Crystal & Space group & Functional & Effective DOS Nv (T = 300 K) [cm^-3] & Spacing between the uppermost valence band and the next one of like spin [eV] & Depth of the opposite-spin valence-band top below the VBM [eV] \\
\hline
RbNiIrCl6 & P312 & r2SCAN+U+rVV10 & 7.1e+20 & 0.01 & 0.01 \\
Li3Ni5OF11 & P1 & r2SCAN+U & 3e+20 & 0.32 & 0.09 \\
Na2RhH2F8 & C2/m & DFT (r2SCAN) & 6.8e+20 & 0.00 & 0.29 \\
Na2UNp2S6 & C2/m & r2SCAN+rVV10 & 3.7e+19 & 0.31 & 2.20 \\
NaV2O4 & Pmmn & r2SCAN+U & 4e+19 & 0.00 & 2.52 \\
Cs2CoPd3F12 & P-1 & r2SCAN+U & 3.6e+20 & 0.20 & 0.01 \\
MgVF6 & P-1 & r2SCAN+U & 1.2e+21 & 2.56 & 2.64 \\
MgMoF6 & R-3 & r2SCAN+U & 2.4e+21 & 0.00 & 2.96 \\